## HgMg2Se3 in No. 164
PET-OMat-S (machine-learned potential) results
unit cell volume: 134.0 Å³
number of atoms in the cell: 6
volume per atom: 22.34 Å³

## Sr3SiCl2 in No. 71
HISS results
volume of the conventional unit cell (12 atoms): 377.9 Å³

## MgHg4STe4 in No. 119
r²SCAN results
cell volume V: 662.2 Å³
number of formula units Z: 2
volume per atom: 33.11 Å³

## LaY2Co4Ga2 in No. 12
SevenNet-l3i5 (machine-learned potential) results
unit cell volume: 329.7 Å³
number of atoms in the cell: 18

## MgPdF6 in No. 148
r2SCAN+rVV10 results
unit-cell volume (hexagonal axes, 24 atoms): 278.4 Å³

## Cu2TeSe in No. 187
AM05 results
unit cell volume (4 atoms): 74.36 Å³
volume per atom: 18.59 Å³

## Ag6GeSO8 in No. 141
r²SCAN results
conventional cell volume (64 atoms): 890.3 Å³

## Zn4Fe4Rh3RuO16 in No. 12
HSE results
conventional cell volume (56 atoms): 606.5 Å³

## Na2ScCoO4 in No. 10
r²SCAN results
cell volume (Z = 1): 83.64 Å³

## Sc4InN5 in I4/m
GGA-PBEsol results
unit cell volume (20 atoms): 228.6 Å³
volume per atom: 11.43 Å³

## LiNb2O4 in P-3m1
r²SCAN results
unit cell volume: 76.37 Å³
number of formula units Z: 1
volume per atom: 10.91 Å³

## Sc2GeSe4 in R-3m
MACE-MPA-0+D3(BJ) (machine-learned potential) results
volume of the conventional unit cell (hexagonal axes, Z = 3): 504.1 Å³
volume per atom: 24.00 Å³